Calculations on NbN (Fm-3m) with DFT (LDA) yield a unit cell volume (Z = 4) of 82.72 Å³. Calculations on trigonal YGa3Al2N6 (yttrium gallium aluminum nitride) (P3m1, trigonal) with PET-MAD-S 1.6 (machine-learned potential) yield a unit cell volume (12 atoms) of 144.8 Å³ and a volume per atom of 12.06 Å³.